DFT results

formula; symmetry; theory; cell volume [Å³]; number of atoms in the cell; volume per atom [Å³]
hexagonal Ga1 Sc2; P6_3/mmc; PET-MAD-S 1.6 (machine-learned potential); 121.9; 6; 20.31